DFT (PBEsol) run on CaF2 (Pnma) finished: unit cell volume = 146.6 Å³, number of atoms in the cell = 12, volume per atom = 12.21 Å³
SCAN run on SrCl2 (Pnnm) finished: unit cell volume (6 atoms) = 199.0 Å³
r2SCAN meta-GGA run on La₂PdCuZn₄ (Amm2, #38) finished: unit cell volume = 311.4 Å³, number of formula units Z = 2
DFT (PBEsol) run on LaBiSc2O6 (P-3m1) finished: unit cell volume (10 atoms) = 146.4 Å³, volume per atom = 14.64 Å³
B3LYP run on layered perovskite neodymium dititanate finished: unit cell volume (44 atoms) = 561.4 Å³
r2SCAN meta-GGA run on NdNiGa2 (Cmmm) finished: unit cell volume (Z = 4) = 301.9 Å³
DFT (PBEsol) run on Ti3Re4Si (Pmmm) finished: unit cell volume (Z = 1) = 114.2 Å³
r2SCAN meta-GGA run on LaPd₂Si₂ (I4/mmm, #139) finished: unit cell volume (10 atoms) = 182.9 Å³
r2SCAN meta-GGA run on CaZn₂O₃ (Cmc2₁, #36) finished: unit cell volume (24 atoms) = 319.4 Å³
DFT (PBEsol) run on Ti₃GaB (Pm3̄m, #221) finished: unit cell volume (Z = 1) = 74.39 Å³, volume per atom = 14.88 Å³
DFT (PBEsol) run on Pb₅Se₅O (C2/m, #12) finished: unit cell volume = 588.2 Å³, number of atoms in the cell = 22, volume per atom = 26.73 Å³
r2SCAN+rVV10 run on K₂MgI₄ (P2₁, #4) finished: unit cell volume = 590.9 Å³, number of formula units Z = 2
r2SCAN meta-GGA run on BaRh₆B₄ (P6/mmm, #191) finished: unit cell volume = 158.2 Å³, number of atoms in the cell = 11
rev-vdW-DF2 run on NiTaF6 (C2/m) finished: unit cell volume = 226.2 Å³, number of formula units Z = 2, volume per atom = 14.14 Å³
r2SCAN meta-GGA run on TaAlCoCu₃ (R3m, #160) finished: unit cell volume (hexagonal axes, Z = 3) = 229.0 Å³, volume per atom = 12.72 Å³
revPBE run on zinc-blende ZnS (F-43m) finished: unit cell volume = 165.4 Å³, number of atoms in the cell = 8, volume per atom = 20.68 Å³